Simulation summary

Calculations on LiCoPO₄ (Pnma) with r2SCAN+U yield a net moment of 0.00 μB/formula unit.